We ran r2SCAN+rVV10 on the CdIn$_2$SiAs$_4$ (001) surface (space group I$\bar{4}$2m, no. 121) (top layer half a plane of In, then 2 As, from the bulk band edges) and found that its surface IP is 4.8 eV. When the CdZnTe$_2$ (100) surface (space group P$\bar{4}$m2, no. 115) (top layer CdTe, then ZnTe, from the bulk band edges) is calculated with DFT-HSE06, the surface IP is 5.6 eV. When the ZnSnSbAs (001) surface (space group Cc, no. 9) (top layer half a plane of SbAs, then ZnSn, from the bulk band edges) is calculated with r2SCAN+rVV10, the surface IP is 4.7 eV. When the point defect V$_{\mathrm{Se}}$[0] (site 1 of 2) in a sheet of HBiSe$_2$O$_6$ (30-atom host supercell) is calculated with DFT-HSE06 (remark: doubtful), the IP is 6.5 eV. We ran DFT-HSE06 on the Ca$_4$GeSe$_5$ (130) surface (space group I4, no. 79) (top layer Ca$_4$GeSe$_5$, then Ca$_4$GeSe$_5$, from the bulk band edges) and found that its surface IP is 4.9 eV. We ran HSEsol on the CsRbHOCl (010) surface (space group Cm, no. 8) (10.8-Å-thick slab) and found that its surface IP is 4.9 eV. We ran DFT-HSE06 on the Sr$_3$MoO$_6$ (21$\bar{3}$4) surface (space group R$\bar{3}$, no. 148) (top layer Sr, then SrO$_6$, Sr and 2 Mo, from the bulk band edges) and found that its surface IP is 5.7 eV. When the (10-11) surface of TmAgTe2 (space group P-3m1) is calculated with r2SCAN+rVV10 (remark: 4f levels left out), the surface IP is 5.3 eV.